trigonal CsGaSbH (P3m1, no. 156) | WC | mean atomic volume 28 Å³ per atom
orthorhombic Y3O4Cl (Cmcm, no. 63) | r2SCAN | CBM effective mass 0.55 mₑ
hexagonal SmAuPb (P63/mmc, no. 194) | r2SCAN | CIELAB lightness L* 76 | CIE a* 1 | yellowness (b*) 0.00 | CIELAB chroma 1
cubic Pr4MgCo (F-43m, no. 216) | r2SCAN | nearest-neighbour Pr–Co distance 2.88 Å | shortest Mg–Mg bond length 3.11 Å | nearest-neighbour Pr–Mg distance 3.44 Å
Y3GaSe6 (Cmc21) | r²SCAN+rVV10 | bulk modulus 60 GPa
orthorhombic NaSr2O (Cmme, no. 67) | r2SCAN | bulk modulus 13 GPa
orthorhombic Cs2MnTe3 (Cmcm, no. 63) | r²SCAN+rVV10 | EFG Vzz (Cs) 3.59 ×10²¹ V/m² | Cs-site field-gradient asymmetry parameter 0.84 | Cs quadrupolar coupling constant CQ (absolute value) 0.298 MHz | highest pure quadrupole resonance frequency of cesium 0.059 MHz | EFG Vzz (Mn) -4.45 ×10²¹ V/m² | Mn-site field-gradient asymmetry parameter 0.62
cubic ZrPdAuGa (F-43m, no. 216) | r2SCAN | 400–700 nm absorption cross section per volume of a sphere in water in the small-particle limit 17 μm²/μm³ | 700–1350 nm absorption cross section per volume of a sphere in water in the small-particle limit 5.2 μm²/μm³
triclinic Tl2B4O7 (P-1, no. 2) | r²SCAN shifted to the HSE06 gap | E_onset (direct absorption, α = 1/μm) 4.39 eV | calculated absorption onset relative to the band gap 0.19 eV | E_onset (direct absorption, α = 10/μm) 4.62 eV | absorption coefficient at 589 nm from direct transitions 0.00 per μm | photovoltaic efficiency limit of a 0.5 μm film from direct optical transitions 0.0 %
monoclinic Ag5AtF4 (C2/m, no. 12) | r2SCAN | nearest-neighbour Ag–F distance 2.19 Å | nearest-neighbour Ag–At distance 2.97 Å
Ba2V3O9 (P21) | PBEsol+U (remark: signs depend on the cell's orientation) | piezoelectric strain coefficient d34 -2.3 pC/N | piezoelectric strain coefficient d36 0.4 pC/N
rhombohedral RbDyO2(10-14)/cubic ZnTe(110) | r²SCAN+rVV10 with HSE06 band edges (remark: 4f levels left out) | valence-band offset (film minus the substrate) -1.14 eV | conduction-band offset (film minus the substrate) 1.87 eV
elpasolite Rb2KGaF6 (Fm-3m) | HSE06+BSE | binding energy E_bind of the lowest momentum-direct exciton 1.897 eV | EX (lowest bright state) 6.931 eV | BSE refractive index at 589 nm 1.491
tetragonal SrLa2Sc2O7 (I4/mmm, no. 139) | r2SCAN | B/G 1.95 | longitudinal acoustic velocity 6.72 km s⁻¹ | transverse speed of sound 3.71 km s⁻¹ | mean sound velocity vm 4.13 km s⁻¹ | Debye temperature 508 K | lower limit of lattice thermal conductivity 1.3 W/m·K
trigonal CoAlPaO6 (P312, no. 149) | r²SCAN+U | mean atomic volume 11 Å³ per atom
monoclinic Ti8C2N (C2/m, no. 12) | r2SCAN | number of 3d electrons per titanium atom in filled states 2.8 | band center ε_3d − EF of occupied Ti states -1.42 eV | number of 2p electrons per carbon atom in filled states 3.4 | band center ε_2p − EF of occupied C states -3.12 eV | number of 2p electrons per nitrogen atom in filled states 4.2 | band center ε_2p − EF of occupied N states -5.05 eV